1. B20 FeGe: rVV10 total magnetic moment per formula unit 1.0 μB
2. ScLiSiO4 in Pmn2_1: r2SCAN meta-GGA magnetic moment 0.00 μB/formula unit